{"formula": "Sr₄Ba₃O₇", "sg": "Immm, no. 71", "xc": "HSE06 hybrid DFT", "total magnetic moment [μB/formula unit]": 0.00}